Calculated properties

## Li₂PdPb₂ in Fddd
r2SCAN results
unit cell volume: 860.8 Å³
number of atoms in the cell: 40

## BaSc₂SnO₆ in R32
PBE results
volume of the conventional unit cell (hexagonal axes): 418.1 Å³
number of formula units Z: 3

## NaCl-type neodymium bismuthide
r²SCAN+rVV10 results
unit-cell volume: 270.9 Å³
number of atoms in the cell: 8

## HfTiGe₂O₈ in Imm2
PBEsol results
cell volume V: 252.5 Å³
number of atoms in the cell: 24